Calculated properties

1. LaCe$_{3}$Ac$_{4}$N$_{8}$ in R-3m: r2SCAN meta-GGA electrons per atom (filled shells, Ce 4f) 1.0, band centre from the Fermi level (filled shells, Ce 4f) -0.90 eV, electrons per atom (filled shells, Ac 6d) 1.4, band centre from the Fermi level (filled shells, Ac 6d) -2.39 eV, electrons per atom (filled shells, Ac 5f) 0.3, band centre from the Fermi level (filled shells, Ac 5f) -2.39 eV
2. Rb$_{3}$AcPu$_{2}$Te$_{6}$ in C2/m: r2SCAN+rVV10 electrons per atom (filled shells, Pu 5f) 5.3, band centre from the valence band top (filled shells, Pu 5f) -0.94 eV, electrons per atom (filled shells, Te 5s) 1.7, band centre from the valence band top (filled shells, Te 5s) -10.28 eV, electrons per atom (filled shells, Te 5p) 4.7, band centre from the valence band top (filled shells, Te 5p) -1.92 eV
3. Ba$_{2}$CuGa$_{3}$Al$_{4}$ in P-4m2: r2SCAN meta-GGA electrons per atom (filled shells, Ba 5p) 5.9, band centre from the Fermi level (filled shells, Ba 5p) -13.32 eV, electrons per atom (filled shells, Cu 3d) 9.7, band centre from the Fermi level (filled shells, Cu 3d) -3.00 eV, electrons per atom (filled shells, Ga 4s) 1.1, band centre from the Fermi level (filled shells, Ga 4s) -6.51 eV
4. dicesium carbonate in P6$_{3}$/mmc: r2SCAN meta-GGA electrons per atom (filled shells, Cs 5p) 5.9, band centre from the valence band top (filled shells, Cs 5p) -7.56 eV, electrons per atom (filled shells, C 2p) 1.4, band centre from the valence band top (filled shells, C 2p) -5.49 eV, electrons per atom (filled shells, O 2p) 4.9, band centre from the valence band top (filled shells, O 2p) -2.75 eV
5. ytterbium dititanate in Fd-3m: r2SCAN meta-GGA electrons per atom (filled shells, Yb 5d) 1.1, band centre from the valence band top (filled shells, Yb 5d) -3.40 eV, electrons per atom (filled shells, Yb 4f) 13.1, band centre from the valence band top (filled shells, Yb 4f) -1.47 eV, electrons per atom (filled shells, Ti 3d) 1.9, band centre from the valence band top (filled shells, Ti 3d) -3.58 eV
6. Zr$_{2}$TaAg in Pmmm: r2SCAN meta-GGA electrons per atom (filled shells, Zr 4d) 3.1, band centre from the Fermi level (filled shells, Zr 4d) -1.69 eV, electrons per atom (filled shells, Ta 5d) 4.0, band centre from the Fermi level (filled shells, Ta 5d) -1.60 eV, electrons per atom (filled shells, Ag 4d) 9.7, band centre from the Fermi level (filled shells, Ag 4d) -5.39 eV
7. C$_{10}$H$_{5}$BrCl$_{2}$N$_{2}$ in P2$_{1}$: r2SCAN+rVV10 electrons per atom (filled shells, C 2p) 2.7, band centre from the valence band top (filled shells, C 2p) -4.84 eV, electrons per atom (filled shells, H 1s) 0.7, band centre from the valence band top (filled shells, H 1s) -5.57 eV, electrons per atom (filled shells, N 2p) 3.6, band centre from the valence band top (filled shells, N 2p) -3.40 eV
8. Gd$_{2}$VZnAs$_{2}$O$_{2}$ in P-4m2: r2SCAN meta-GGA electrons per atom (filled shells, Gd 5d) 1.4, band centre from the Fermi level (filled shells, Gd 5d) -4.83 eV, electrons per atom (filled shells, Gd 4f) 7.1, band centre from the Fermi level (filled shells, Gd 4f) -5.35 eV, electrons per atom (filled shells, V 3d) 4.0, band centre from the Fermi level (filled shells, V 3d) -1.76 eV
9. Ba$_{2}$AgBi$_{3}$ in Pmm2: r2SCAN+rVV10 electrons per atom (filled shells, Bi 6p) 4.0, band centre from the Fermi level (filled shells, Bi 6p) -2.39 eV